First-principles data

At the HSE06+SOC level, n-type carriers in Li₄NCl (No. 166) shows a thermoelectric power at room temperature and a carrier density of 1e+18 cm⁻³ of -483 μV/K, a thermoelectric power at room temperature and a carrier density of 1e+19 cm⁻³ of -288 μV/K, a thermoelectric power at room temperature and a carrier density of 1e+20 cm⁻³ of -116 μV/K and a thermoelectric power at room temperature and a carrier density of 1e+21 cm⁻³ of -33 μV/K.
At the TPSSh level, h-magnesium oxide (No. 194) (+0.75% (11-20) biaxial strain) shows a calculated direct band gap of 4.289 eV, a strain energy of 0.789 meV per atom and a ⟨σ∥⟩ (tension positive) of 1.426 GPa. Measurements on unstrained MgO (magnesia, Fm-3m) find a band gap of 7.8 eV.
At the r²SCAN+U+rVV10 level, Cs₃MnCl₇ (No. 127) shows a net magnetization of 0.27 μ_B/atom.
At the DFT-r2SCAN level, Sr₂Au₄In₂Ga (No. 139) shows a reflectance at 450 nm of 57 %, a reflectance at 550 nm of 62 %, a reflectance at 633 nm of 71 % and a reflectance at 650 nm of 72 %.